Calculated properties

RbSmS₂(0001) (R-3m)/Bi₂GeTe₄(0001) (R-3m) interface by r2SCAN+rVV10 -> work of interfacial separation 0.22 J m-2, shortest interfacial contact distance 3.81 angstrom
I-42d ZnGeP2(110) on F-43m TbNiSb(110) by r2SCAN+rVV10 -> work of interfacial separation 1.55 J m-2, shortest interfacial contact distance 2.27 angstrom, interface dipole potential step ΔV 1.39 eV
NbRu(110) (P4/mmm)/InPO₄(010) (Cmcm) interface by r2SCAN+rVV10 (remark: this method failed a lab check: work of separation) -> work of interfacial separation 2.26 J m-2
Ru(0001) (P6₃/mmc)/MgAl₂Se₄(0001) (R-3m) interface by r2SCAN+rVV10 (remark: this method failed a lab check: work of separation) -> work of interfacial separation 0.65 J m-2